Calculated properties

[r²SCAN] tetragonal Pd2TaGa (space group No. 123): energy above the hull (EAH) = 92 meV atom⁻¹, cohesive energy of the solid = 5.17 eV/atom, electronic density of states at the Fermi level N(EF) = 0.56 per eV per atom, bare electronic specific heat coefficient γ = 5.28 mJ/(mol K²), D_calc = 12.66 g/cm³, formation energy with SOC = -0.423 eV/atom
[r²SCAN] tetragonal WNi6Cu (space group No. 123): energy above the hull (EAH) = 12 meV atom⁻¹, cohesive energy of the solid = 5.00 eV/atom, electronic density of states at the Fermi level N(EF) = 0.60 per eV per atom, bare electronic specific heat coefficient γ = 11.28 mJ/(mol K²), D_calc = 11.19 g/cm³, formation energy with SOC = -0.024 eV/atom
[r²SCAN] rhombohedral Mg4PdPt2Ag (space group No. 166): energy above the hull (EAH) = 7 meV atom⁻¹, cohesive energy of the solid = 3.85 eV/atom, electronic density of states at the Fermi level N(EF) = 0.31 per eV per atom, bare electronic specific heat coefficient γ = 5.84 mJ/(mol K²), D_calc = 9.06 g/cm³, formation energy with SOC = -0.673 eV/atom
[r²SCAN] orthorhombic PtCu2AuZn4 (space group No. 25): energy above the hull (EAH) = 5 meV atom⁻¹, cohesive energy of the solid = 3.13 eV/atom, electronic density of states at the Fermi level N(EF) = 0.26 per eV per atom, bare electronic specific heat coefficient γ = 4.88 mJ/(mol K²), D_calc = 11.79 g/cm³, formation energy with SOC = -0.279 eV/atom